Within r²SCAN+rVV10, Cs5PtO2Se [P4/mmm] is found to have an electron density-of-states effective mass of 6.0 m₀, an effective density of states in the conduction band at 300 K of 3.6e+20 cm^-3, an energy offset of the next same-spin conduction band of 0.35 eV, a hole mass of 3.4 m₀, a valence band DOS mass of 3.9 m₀ and an effective valence band density of states (300 K) of 2e+20 cm^-3. Within DFT (r2SCAN), the (010) surface of CuGaTeSe [Cc] is found to have a γ_surf of 0.4 J m-2. Within DFT (r2SCAN), triclinic TlSi3BO8 [#2] is found to have a 6s-projected electron count per Tl site in the occupied bands of 1.9, a Tl 6s-band center vs. VBM (occupied states) of -2.04 eV, a 6p-projected electron count per Tl site in the occupied bands of 0.4, a Tl 6p-band center vs. VBM (occupied states) of -2.60 eV, a 3p-projected electron count per Si site in the occupied bands of 0.9 and a Si 3p-band center vs. VBM (occupied states) of -5.22 eV. Within DFT (r2SCAN), Ac3NiAl2O9 [P-3m1] is found to have a Curie temperature T_C of 191 K, a mean-field critical temperature of 333 K, a paramagnetic Curie–Weiss temperature of 333 K and a magnon bandwidth of 264 meV. tetragonal SrCu2S2 [#139] was studied in DFT (r2SCAN), where its electron density-of-states effective mass equals 0.55 m₀, its effective density of states in the conduction band at 300 K equals 1e+19 cm^-3, its E_CB2 − E_CB1 equals 0.23 eV, its hole mass equals 2.3 m₀, its valence band DOS mass equals 5.6 m₀ and its effective valence band density of states (300 K) equals 3.3e+20 cm^-3. Within r²SCAN+rVV10, cubic SrSe(100) deposited on cubic YNiBi(100), coincidence cell 2 is found to have a work per unit area to separate the interface into two free surfaces of 1.38 J m-2, a minimum distance across the interface d_min of 2.65 Å and a potential step due to the interface dipole of -1.52 eV. Within DFT (r2SCAN), hexagonal NaSi5N7 [#186] is found to have a total magnetic moment per atom of 0.0 μB/atom. monoclinic Zn4SiS6 [#9] was studied in DFT (r2SCAN), where its volume per atom equals 20 A^3/atom. Within r²SCAN shifted to the HSE06 gap + spin-orbit coupling, monoclinic Ag2BiScS4 [#10] is found to have a n_∞ of 3.33, an optical dielectric constant of 11.1, an index of refraction n for 589 nm light of 4.53, a static electronic birefringence of 0.351, a double refraction for 589 nm light of 1.060 and a direct absorption onset at α = 1 μm⁻¹ of 1.99 eV. Within r²SCAN+rVV10, monoclinic C2H2BNF4 [#4] is found to have an energy above hull (E_hull) of 282 meV atom⁻¹, a cohesive energy per atom of 4.88 eV atom⁻¹ and a crystal density of 1.99 g/cm³. Hf2ReS3Se3 [Cm] (-0.5% biaxial strain in the (001) plane) was studied in r²SCAN+D3(BJ), where its computed bandgap equals 0.0 eV. rhombohedral LiPm2FeO6 [#148] was studied in r²SCAN+U, where its closest Fe–O contact distance equals 1.84 Å, its closest Li–O contact distance equals 2.01 Å and its closest Pm–O contact distance equals 2.35 Å. Within DFT (r2SCAN), monoclinic BaAg8S5 [#11] is found to have a linear pressure coefficient of E_g of -1.1 meV/GPa, a computed volume deformation potential of the band gap a_V of 0.06 eV, a computed slope of the minimum direct gap vs. ln(V/V_0) of -0.16 eV and a B of 52.2 GPa. Ca3Mg7Zn2 [R-3m] was studied in DFT (r2SCAN), where its density of states at the Fermi level equals 0.59 per eV per atom. Within DFT-PBEsol, monoclinic ordered Cu2In0.5Al0.5 [#12] is found to have an E_form of -0.1 eV atom⁻¹. Within DFT (r2SCAN), cubic VRh3 [#221] is found to have a dν/dP of the highest-wavenumber mode of 1.9 cm-1/GPa, a mode Grüneisen parameter of the highest-frequency phonon of 2.31, a minimum Grüneisen coefficient of vibrational modes with wavenumbers of at least 50 cm-1 of 2.31 and a volumetric elastic modulus of 279 GPa.